HfMn2B4 in #71
functional: r²SCAN
calculated band gap Eg: 0.0 eV

LiTlPo in #62
functional: HSE
calculated band gap Eg: 1.0 eV

ordered PbTe0.75Se0.25 in #221
functional: HSE
calculated band gap Eg: 0.4 eV

LiSbS2 in #15
functional: HSE
calculated band gap Eg: 0.6 eV

LaMoN3 in R3c
functional: r²SCAN
calculated band gap Eg: 1.4 eV

AlBN2 in P-4m2, +4.5% biaxial strain in the (001) plane
functional: mBJ
calculated band gap Eg: 4.2 eV

ordered CdSe0.625Te0.375 in #156, -1% biaxial strain parallel to (0001)
functional: GGA-PBE
calculated band gap Eg: 0.2 eV

CsMnBr3 in #194
functional: r2SCAN+rVV10
calculated band gap Eg: 3.2 eV